Calculated properties

1. NaZnP [P4/nmm, No. 129], Na monovacancy (V_{Na}): r2SCAN with HSE06 band edges transition level above valence band (0/-1) 0.04 eV, transition level below conduction band (0/-1) 1.73 eV
2. HgP2 [P43212], P vacancy, site 8b at 0.02 0.02 0.63: DD-RSH-CAM (remark: further charges may be stable) transition level above valence band (+1/0) 0.41 eV, transition level below conduction band (+1/0) 1.37 eV, transition level above valence band (0/-1) 0.75 eV, transition level below conduction band (0/-1) 1.03 eV
3. Zn2BeO3 [Imm2], Al on Be's site: HSE transition level above valence band (+1/0) 3.52 eV, transition level below conduction band (+1/0) 0.06 eV
4. TbSF [P4/nmm, No. 129], S monovacancy (V_{S}): HSE (remark: further charges may be stable; 4f levels left out) transition level above valence band (+2/+1) 2.08 eV, transition level below conduction band (+2/+1) 0.09 eV, transition level above valence band (+1/0) 2.15 eV, transition level below conduction band (+1/0) 0.02 eV
5. carbon (C) [Fd-3m, No. 227], O-vacancy complex (O_{C}–V_{C}): r²SCAN transition level above valence band (+2/+1) -0.05 eV, transition level above valence band (+1/0) 1.29 eV, transition level above valence band (0/-1) 2.34 eV, transition level above valence band (-1/-2) 4.31 eV
6. Li4TaNb3O12 [R3, No. 146], W on the Nb site (W_{Nb}), site 3a: 0 0 0.11: r2SCAN with HSE06 band edges (remark: further charges may be stable) transition level above valence band (+1/0) 4.25 eV, transition level below conduction band (+1/0) 0.79 eV
7. KSnO(PO4) [Pna21, No. 33], O monovacancy (V_{O}), site 4a: 0.24 0.54 0.68: r2SCAN with HSE06 band edges transition level above valence band (+2/0) 2.30 eV, transition level below conduction band (+2/0) 2.88 eV, transition level above valence band (0/-1) 4.59 eV, transition level below conduction band (0/-1) 0.60 eV, transition level above valence band (-1/-2) 4.76 eV, transition level below conduction band (-1/-2) 0.42 eV
8. amorphous Al2O3, Li on Al's site, mean over sites: r²SCAN (remark: the same calculation in HSE06 failed its lab check; a learned potential made the glass) transition level above valence band (0/-1) 0.64 eV, transition level above valence band (-1/-2) 0.85 eV, transition level above valence band (0/-2) 0.74 eV
9. Ta6O13(TeO3)2 [P63/m], Tm on Te's site: r2SCAN+rVV10 with HSE06 band edges (remark: 4f levels left out) transition level above valence band (+3/+1) 1.22 eV, transition level below conduction band (+3/+1) 3.11 eV, transition level above valence band (+1/-1) 2.06 eV, transition level below conduction band (+1/-1) 2.27 eV
10. BeAs2 [C2/c], As vacancy, site 4e at 0 0.07 0.25: DD-RSH-CAM (remark: further charges may be stable) transition level above valence band (+1/0) 0.41 eV, transition level below conduction band (+1/0) 0.59 eV
11. delafossite silver indium oxide, Mg on the In site (Mg_{In}): r2SCAN with HSE06 band edges transition level above valence band (0/-1) 0.12 eV, transition level below conduction band (0/-1) 1.50 eV
12. Be2C [Fm-3m], interstitial Li: HSE transition level above valence band (+1/0) 1.89 eV, transition level below conduction band (+1/0) 0.02 eV